{"compound": "P2-type NaCoO2", "method": "PBEsol", "cell volume (Z = 2) [Å³]": 74.59}